Computed values

KZn2AsH2 (P21/m) | DFT (r2SCAN) | E_hull: 43 meV atom⁻¹ | energy of cohesion: 2.15 eV/atom | ρ: 3.48 g/cc
triclinic LiFe2Br8 (P-1) | r2SCAN+U+rVV10 | E_hull: 94 meV atom⁻¹ | ρ: 3.79 g/cc
monoclinic Cs2KTl3Cl6 (C2/m) | r2SCAN+rVV10 | E_hull: 38 meV atom⁻¹ | energy of cohesion: 3.18 eV/atom | ρ: 4.66 g/cc | formation energy E_f calculated with spin–orbit coupling (SOC): -1.688 eV/atom
C18H16FNO2 (P21) | r2SCAN+rVV10 | E_hull: 179 meV atom⁻¹ | energy of cohesion: 5.14 eV/atom | ρ: 1.38 g/cc
trigonal LiSrNiF6 (P-31c) | r2SCAN+U | E_hull: 27 meV atom⁻¹ | ρ: 3.72 g/cc
monoclinic HfMoO4 (C2/m) | r2SCAN+U | E_hull: 56 meV atom⁻¹ | ρ: 7.72 g/cc | formation energy E_f calculated with spin–orbit coupling (SOC): -2.918 eV/atom
trigonal Cs3NaMo2S8 (P-3m1) | r2SCAN+rVV10 | E_hull: 26 meV atom⁻¹ | energy of cohesion: 3.98 eV/atom | ρ: 3.33 g/cc
monoclinic CsLiCdBr4 (P21/m) | r2SCAN+rVV10 | E_hull: 61 meV atom⁻¹ | energy of cohesion: 2.88 eV/atom | ρ: 4.23 g/cc
triclinic Mg3Mo2O8(SeO3) (P-1) | DFT (r2SCAN) | E_hull: 5 meV atom⁻¹ | energy of cohesion: 5.23 eV/atom | ρ: 4.20 g/cc
hexagonal Sr5(AsO4)3(O2) (P63/m) | DFT (r2SCAN) | E_hull: 0.0 meV atom⁻¹ | energy of cohesion: 5.00 eV/atom | ρ: 4.55 g/cc
BaIrCl6 (C2/c) | r2SCAN+rVV10 | E_hull: 0.0 meV atom⁻¹ | energy of cohesion: 3.79 eV/atom | ρ: 4.29 g/cc | formation energy E_f calculated with spin–orbit coupling (SOC): -1.590 eV/atom
rhombohedral ThOI (R-3m) | r2SCAN+rVV10 | E_hull: 3 meV atom⁻¹ | energy of cohesion: 6.29 eV/atom | ρ: 7.89 g/cc | formation energy E_f calculated with spin–orbit coupling (SOC): -2.724 eV/atom
monoclinic CuMgP4O12 (C2/c) | r2SCAN+U | E_hull: 3 meV atom⁻¹ | ρ: 3.20 g/cc
monoclinic AuInSe2 (C2) | r2SCAN+rVV10 | E_hull: 64 meV atom⁻¹ | energy of cohesion: 3.34 eV/atom | ρ: 7.42 g/cc | formation energy E_f calculated with spin–orbit coupling (SOC): -0.364 eV/atom
triclinic LiC5H3O2N4·2H2O (P1) | r2SCAN+rVV10 | E_hull: 81 meV atom⁻¹ | energy of cohesion: 4.83 eV/atom | ρ: 1.73 g/cc
trigonal Rb2SeF6 (P-3m1) | DFT (r2SCAN) | E_hull: 0.0 meV atom⁻¹ | energy of cohesion: 3.43 eV/atom | ρ: 4.06 g/cc
C21H16Cl2O (P-1) | r2SCAN+rVV10 | E_hull: 191 meV atom⁻¹ | energy of cohesion: 5.18 eV/atom | ρ: 1.40 g/cc
Ca2AlNbO6 (P21/c) | DFT (r2SCAN) | E_hull: 0.0 meV atom⁻¹ | energy of cohesion: 6.41 eV/atom | ρ: 4.44 g/cc
monoclinic NaFeCl3 (P21/m) | r2SCAN+U+rVV10 | E_hull: 27 meV atom⁻¹ | ρ: 2.73 g/cc
PuO(CO3) (P63/mmc) | DFT (r2SCAN) | E_hull: 42 meV atom⁻¹ | energy of cohesion: 6.13 eV/atom | ρ: 5.95 g/cc | formation energy E_f calculated with spin–orbit coupling (SOC): -2.444 eV/atom
tetragonal BaLaMgRuO6 (I-4) | DFT (r2SCAN) | E_hull: 14 meV atom⁻¹ | energy of cohesion: 5.76 eV/atom | ρ: 6.53 g/cc
monoclinic K2CaCeSe4 (P2/m) | r2SCAN+rVV10 | E_hull: 6 meV atom⁻¹ | energy of cohesion: 4.29 eV/atom | ρ: 4.03 g/cc
NiNbO4 (I41md) | r2SCAN+U | E_hull: 110 meV atom⁻¹ | ρ: 5.56 g/cc
orthorhombic RbLaUS4 (Imma) | r2SCAN+rVV10 | E_hull: 123 meV atom⁻¹ | energy of cohesion: 5.27 eV/atom | ρ: 4.33 g/cc | formation energy E_f calculated with spin–orbit coupling (SOC): -1.935 eV/atom
Rb2LiDyCl6 (P21/c) | r2SCAN+rVV10 (remark: 4f levels left out) | E_hull: 0.0 meV atom⁻¹ | ρ: 3.43 g/cc
Cd2As2PI (C2/c) | r2SCAN+rVV10 | E_hull: 10 meV atom⁻¹ | energy of cohesion: 2.59 eV/atom | ρ: 5.77 g/cc | formation energy E_f calculated with spin–orbit coupling (SOC): -0.289 eV/atom
orthorhombic Pr2NiO4 (Cmce) | r2SCAN+U (remark: 4f levels left out) | E_hull: 11 meV atom⁻¹ | ρ: 7.19 g/cc | μ_net without 4f moments: 0.00 μB per formula unit
tetragonal SrAcVO4 (I4mm) | r2SCAN+U | E_hull: 0.0 meV atom⁻¹ | ρ: 7.23 g/cc | formation energy E_f calculated with spin–orbit coupling (SOC): -3.201 eV/atom
cubic Rb2HgZnF6 (Fm-3m) | DFT (r2SCAN) | E_hull: 0.0 meV atom⁻¹ | energy of cohesion: 3.37 eV/atom | ρ: 5.70 g/cc | formation energy E_f calculated with spin–orbit coupling (SOC): -2.496 eV/atom
Cs3AuO2 (P21/c) | r2SCAN+rVV10 | E_hull: 0.0 meV atom⁻¹ | energy of cohesion: 3.16 eV/atom | ρ: 6.18 g/cc | formation energy E_f calculated with spin–orbit coupling (SOC): -1.183 eV/atom
triclinic C4H6CdO6 (P-1) | r2SCAN+rVV10 | E_hull: 127 meV atom⁻¹ | energy of cohesion: 4.62 eV/atom | ρ: 2.66 g/cc
orthorhombic CaPbMgO4 (Imma) | DFT (r2SCAN) | E_hull: 65 meV atom⁻¹ | energy of cohesion: 4.75 eV/atom | ρ: 5.73 g/cc | formation energy E_f calculated with spin–orbit coupling (SOC): -2.152 eV/atom